DFT results

NaLi$_{2}$Ag$_{2}$ in P4/mmm, No. 123 was studied in time-dependent r2SCAN, where its main peak of electron energy loss by TDDFT equals 8.3 eV. WOsB$_{4}$ in P$\bar{6}$m2, No. 187 was studied in time-dependent LDA, where its main peak of electron energy loss by TDDFT equals 27.1 eV. Within time-dependent r2SCAN, MoOsB4 in P-6m2 is found to have a main peak of electron energy loss by TDDFT of 26.4 eV.